## rutile MoO2 in P42/mnm
CHGNet 0.3.0 (machine-learned potential) results
unit cell volume (6 atoms): 73.21 Å³
volume per atom: 12.20 Å³

## K₂H₂S in No. 15
GGA-PBEsol results
volume of the unit cell (20 atoms): 397.6 Å³

## La₂Pd₂S₅ in No. 12
r2SCAN+rVV10 results
cell volume (Z = 2): 407.2 Å³
volume per atom: 22.62 Å³

## thortveitite-type manganese pyrovanadate
r2SCAN+U results
unit cell volume (22 atoms): 279.6 Å³

## RbMoO₂F₃ in No. 74
r2SCAN meta-GGA results
unit cell volume: 472.1 Å³
number of atoms in the cell: 28
volume per atom: 16.86 Å³

## beta-TaNO in No. 14
PET-OMAD-S (machine-learned potential) results
cell volume V: 126.9 Å³
number of formula units Z: 4
volume per atom: 10.58 Å³

## Li2RaGeSe4 in I-42m
PET-MAD-S 1.6 (machine-learned potential) results
cell volume V (16 atoms): 438.9 Å³

## HfTa₅Ni₆Al₆ in No. 8
r2SCAN meta-GGA results
volume of the conventional unit cell: 505.4 Å³
number of atoms in the cell: 36

## KAg₂BiCl₆ in No. 148
r2SCAN meta-GGA results
cell volume V (hexagonal axes): 927.5 Å³
number of formula units Z: 3

## Mn(IO3)F in Pnma
r2SCAN meta-GGA results
unit cell volume (24 atoms): 373.0 Å³

## chalcopyrite copper aluminum disulfide
revPBE results
unit cell volume: 307.4 Å³
number of atoms in the cell: 16

## AuSb₂O₆ in No. 136
r2SCAN meta-GGA results
volume of the conventional unit cell (18 atoms): 222.3 Å³